Calculations on tetragonal Zr₅FeZn₄ [P4/mmm] with SevenNet-l3i5 (machine-learned potential) (remark: doubtful: it relaxed to a cell whose proportions differ from the given one's by over 8%) yield a volume of the conventional unit cell (Z = 1) of 181.6 Å³.
Calculations on rhombohedral MgCu₅ [R32] with r2SCAN+rVV10 yield a volume of the unit cell (hexagonal axes) of 220.2 Å³ and a number of atoms in the cell of 18.
Calculations on triclinic VWO₅ [P1] with PET-OMat-S (machine-learned potential) yield a unit cell volume (7 atoms) of 94.07 Å³.
Calculations on Ca2Mg5Si8O22(OH)2 [C2/m] with GGA-PBE yield a cell volume V of 944.6 Å³, a number of atoms in the cell of 82 and a volume per atom of 11.52 Å³.
Calculations on L12 Cu₃Au with WC yield a unit cell volume of 51.42 Å³ and a number of formula units Z of 1.
With PET-OMAD-S (machine-learned potential), we obtain for orthorhombic WGeO₄ [Pnna] a volume of the unit cell (24 atoms) of 312.7 Å³.
With r2SCAN meta-GGA, we obtain for trigonal Hg₂ZnTe₃ [P3m1] a unit cell volume (Z = 1) of 198.9 Å³.
Calculations on hexagonal Ga₆BSi₂ [P6̄2m] with SevenNet-l3i5 (machine-learned potential) yield a unit cell volume of 147.7 Å³, a number of formula units Z of 1 and a volume per atom of 16.41 Å³.
Calculations on tetragonal SrCu₂P₂ [I4/mmm] with r2SCAN meta-GGA yield a unit cell volume of 166.3 Å³ and a number of formula units Z of 2.
Calculations on trigonal CdZnS₂ [P3m1] with PET-OMAD-S (machine-learned potential) yield a conventional cell volume of 87.59 Å³ and a number of formula units Z of 1.
With r2SCAN meta-GGA, we obtain for tetragonal V₂Os [I4/mmm] a cell volume (Z = 2) of 79.98 Å³ and a volume per atom of 13.33 Å³.
With HSEsol, we obtain for tetragonal SrMg₁₆Zn₁₅Te₃₂ [P4̄2m] a cell volume V of 1993 Å³, a number of formula units Z of 1 and a volume per atom of 31.14 Å³.
With HSE06 hybrid DFT, we obtain for Sr2ZnGe2O7 [P-421m] a unit cell volume of 357.4 Å³ and a number of atoms in the cell of 24.
Calculations on tetragonal CuMnO₂ [P4/mmm] with CHGNet 0.3.0 (machine-learned potential) yield a conventional cell volume of 41.84 Å³, a number of atoms in the cell of 4 and a volume per atom of 10.46 Å³.
With MACE-MPA-0 (machine-learned potential), we obtain for tetragonal SrRu₂As₂ [I4/mmm] a unit cell volume of 203.3 Å³ and a number of atoms in the cell of 10.
With r2SCAN meta-GGA, we obtain for cubic ScHfCo₄ [F4̄3m] a unit cell volume (Z = 4) of 325.9 Å³.